Simulation summary

Formula & Space group & System & Functional & Remark & Result \\
\hline
monoclinic ZrO$_2$ & P2$_1$/c & pair made of zirconium-site calcium and zirconium-site magnesium & r²SCAN & the host may rearrange around Ca_Zr–Mg_Zr(-2) & (2-/4-) thermodynamic transition level above the valence band edge 1.21 eV \\
Cd$_2$OSe & I$\bar{4}$2d & vacancy on the cadmium sublattice & HSE06 & further charges may be stable & (4+/2+) thermodynamic transition level above the valence band edge 0.29 eV; (4+/2+) thermodynamic transition level below the conduction band edge 0.55 eV; (2+/1+) thermodynamic transition level above the valence band edge 0.80 eV; (2+/1+) thermodynamic transition level below the conduction band edge 0.03 eV; (1+/0) thermodynamic transition level above the valence band edge 0.84 eV; donor ionization energy (1+/0) 0.00 eV \\
rutile GeO$_2$ & - & pair made of germanium-site arsenic and germanium-site silicon & r²SCAN & - & (1+/1-) thermodynamic transition level above the valence band edge 2.57 eV \\
CsK$_2$Sb & Fm$\bar{3}$m & antimony-site tellurium & r²SCAN+rVV10 with HSE06 band edges & further charges may be stable & (1+/0) thermodynamic transition level above the valence band edge 1.76 eV; donor ionization energy (1+/0) 0.01 eV \\